formula; space group; system; method; remark; result
Tl2TeCl2Br4; #87; -; r2SCAN; -; hole effective mass mh* harmonically averaged over directions 2.253 mₑ
Na3GaI4; #139; -; LDA; -; "hole effective mass mh* harmonically averaged over directions 0.267 mₑ; GH 10.63 GPa; E_VRH 27.44 GPa; elastic constant C11 50.78 GPa; elastic constant C12 7.17 GPa; elastic constant C13 7.76 GPa"
CsRbCd2P2; P4mm; -; rev-vdW-DF2; -; hole effective mass mh* harmonically averaged over directions 0.470 mₑ
C16H6Cl2N4; P21/c; at 2 GPa; rVV10; -; hole effective mass mh* harmonically averaged over directions 2.115 mₑ
Sn2PtS6; #164; -; r²SCAN+rVV10; -; hole effective mass mh* harmonically averaged over directions 2.351 mₑ
LaNaOS; #129; -; r2SCAN; doubtful; hole effective mass mh* harmonically averaged over directions 0.851 mₑ
TeAsI; #5; -; MS1; -; hole effective mass mh* harmonically averaged over directions 0.622 mₑ